DFT-r2SCAN predicts that ordered Cs₀.₅Rb₀.₅Br₀.₇₅I₀.₂₅ in Cmmm, #65 has an average distance d_avg from Cs to the 6 nearest atoms of 3.631 Å.